Within PBEsol on HSE06 bands with spin–orbit coupling, CB electrons in GaAlSb₂ [P4̄m2] is found to have a drift mobility at room temperature of 3800 cm²/Vs, a density-of-states-weighted mobility at room temperature of 480 cm²/Vs, a diffusion coefficient D at room temperature of 98 cm²/s, a carrier momentum relaxation time τ_m at room temperature of 320 fs, a percentage of resistivity due to acoustic-phonon scattering, rounded to the nearest 5 percent of 20 and a transport effective mass at room temperature of 0.15 m₀.
Within PBEsol on HSE06 bands with spin–orbit coupling, holes in the valence band of CdGeP₂ chalcopyrite is found to have a drift mobility at room temperature of 550 cm²/Vs, a density-of-states-weighted mobility at room temperature of 110 cm²/Vs, a diffusion coefficient D at room temperature of 14 cm²/s, a carrier momentum relaxation time τ_m at room temperature of 120 fs, a percentage of resistivity due to acoustic-phonon scattering, rounded to the nearest 5 percent of 10 and a transport effective mass at room temperature of 0.37 m₀.